We ran DFT-PBEsol on tetragonal ordered AlP$_{0.8}$Sb$_{0.2}$ (space group No. 82) (remark: without LO-TO splitting) and found that its ω$_{max}$(Γ) is 425 1/cm.
When Nb4P3N (space group R-3m) is calculated with r²SCAN+rVV10, the magnetic moment per atom is 0.0 Bohr magnetons per atom.
When tetragonal Zr$_{2}$Al (space group No. 140) is calculated with DFT-HSE06, the cell volume per atom is 21 Å³/atom.
We ran DFT-r2SCAN on orthorhombic BaPd$_{2}$Zn$_{2}$ (space group No. 70) and found that its cell volume per atom is 22 Å³/atom.
We ran HISS on trigonal CsGaBiH (space group No. 156) (remark: doubtful) and found that its calculated widest gap in the density of states around E$_{F}$ is 0.610 eV and its calculated energy separation between the highest filled and lowest empty states is 0.610 eV.
We ran DFT-r2SCAN on monoclinic SrHg$_{2}$O$_{2}$Cl$_{2}$ (space group No. 14) and found that its mean Bader charge on strontium atoms is 1.66 e, its mean Bader charge on mercury atoms is 0.95 e, its mean Bader charge on oxygen atoms is -1.04 e and its mean Bader charge on chlorine atoms is -0.75 e.
We ran DFT-r2SCAN on orthorhombic TiMo$_{5}$ (space group No. 65) and found that its V$_{zz}$ at the Ti nucleus is 0.36 ×10²¹ V/m², its Ti-site field-gradient asymmetry parameter is 0.19, its unsigned quadrupole coupling constant (QCC) of Ti is 2.13 MHz and its highest pure quadrupole resonance frequency of titanium is 0.455 MHz.
We ran DFT-r2SCAN on HfFe4Ge2 (space group P42/mnm) and found that its E$_{f}$ is -0.2 eV atom⁻¹.
We ran r²SCAN+U on Rb4Ac3PuO8 (space group R-3m) and found that its magnetic moment per atom is 0.0 Bohr magnetons per atom.
We ran r²SCAN with HSE06 band edges on $\mathrm{F_{S}}$ in hexagonal La$_{3}$MgAlS$_{7}$ (space group No. 173) (Wyckoff position 6c at (0.1, 0.58, 0.27), growth conditions giving the defect its lowest formation energy) (remark: further charges may be stable) and found that its ΔH$_{f}$ (E$_{F}$ = E$_{VBM}$ + E$_{g}$/2) is 0.21 eV.
We ran DFT-r2SCAN on Ta5VCo10 (space group Immm) (-1.5% biaxial strain in the (001) plane) (remark: doubtful: it relaxed to a cell whose proportions differ from the given one's by over 8%) and found that its calculated energy band gap is 0.0 eV.
We ran r²SCAN+rVV10 on Fe4S5 (space group P4/n) and found that its average atomic basin volume of iron from Bader analysis is 11.6 Å3 and its average atomic basin volume of sulfur from Bader analysis is 26.9 Å3.